First-principles data

According to r2SCAN, NbWMo (P3m1) has a cell volume V (3 atoms) of 49.26 Å³ and a volume per atom of 16.42 Å³. At the MS0 level, ordered Sn0.5Ge0.5P (I-42d) shows a unit cell volume of 363.3 Å³ and a number of atoms in the cell of 16. According to PBE0, Ag2In4BiSbSe4 (C222) has a conventional cell volume (Z = 2) of 741.9 Å³. According to r2SCAN+rVV10, parkerite-type Ni3Bi2Se2 has a unit cell volume (28 atoms) of 535.4 Å³. At the r2SCAN+D3(BJ) level, Pt3NiS8 (R-3m) shows a cell volume V (hexagonal axes) of 686.2 Å³, a number of formula units Z of 3 and a volume per atom of 19.06 Å³. According to LDA, tetragonal PbTiO3 (P4mm) has a unit cell volume (5 atoms) of 60.53 Å³. At the r2SCAN level, CsBeCrS3 (Cmcm) shows a unit cell volume (24 atoms) of 524.9 Å³. According to rev-vdW-DF2, Rb3Cl2 (R-3m) has a volume of the conventional unit cell (hexagonal axes) of 672.3 Å³ and a number of formula units Z of 3. At the PET-OMAD-S (machine-learned potential) level, MgSnN2 (R3m) shows a conventional cell volume (hexagonal axes) of 168.8 Å³ and a number of formula units Z of 3. According to r2SCAN+SOC, Tl2MgBr2Cl2 (I4/mmm) has a volume of the conventional unit cell (14 atoms) of 409.8 Å³. According to HSE06+D3, PbAlO(BO3) (Pnma) has a unit-cell volume (28 atoms) of 315.3 Å³. According to HISS, PbRu2S6 (P-31m) has a unit cell volume of 165.1 Å³, a number of formula units Z of 1 and a volume per atom of 18.34 Å³. At the r2SCAN+rVV10 level, Bi2Mn4O17 (P-1) shows a cell volume (Z = 1) of 332.6 Å³. At the HSE06 level, MgCd2Sc6Ga3 (C2/m) shows a unit cell volume of 489.0 Å³ and a number of atoms in the cell of 24. At the r2SCAN level, NiP (Pbca) shows a volume of the unit cell of 200.0 Å³, a number of atoms in the cell of 16 and a volume per atom of 12.50 Å³. At the r2SCAN level, Mn2Ru7 (P-3m1) shows a unit cell volume (9 atoms) of 122.4 Å³. At the PET-MAD-S 1.6+D3(BJ) (machine-learned potential) level, AsP3Te6 (Cm) shows a cell volume V (20 atoms) of 549.0 Å³. At the r2SCAN level, MgCdZnSe3 (P1) shows a cell volume of 309.9 Å³ and a number of formula units Z of 2. At the PBE level, Ru2GeSi (P4/mmm) shows a unit-cell volume of 53.36 Å³ and a number of formula units Z of 1. At the PBEsol level, Hg2Al3GaTe8 (C2) shows a cell volume V of 884.2 Å³, a number of formula units Z of 2 and a volume per atom of 31.58 Å³. At the r2SCAN level, TiRuIrAl (P4mm) shows a conventional cell volume (Z = 1) of 55.90 Å³. According to r2SCAN+rVV10, Ag4Se (Cmcm) has a cell volume V (Z = 4) of 358.8 Å³. According to SevenNet-0 (machine-learned potential), MnFeGe (Cmcm) has a unit-cell volume (12 atoms) of 149.1 Å³. At the SevenNet-l3i5 (machine-learned potential) level, MgZn5S4Te2 (R3) shows a cell volume V (hexagonal axes, Z = 3) of 859.2 Å³.